Simulation summary

With HSE06+D3(BJ), we obtain for Pt₃TeS₂Se₃ (Cm, No. 8) (remark: doubtful: it includes the strain energy of another functional's geometry) a formation enthalpy of -0.45 eV/atom.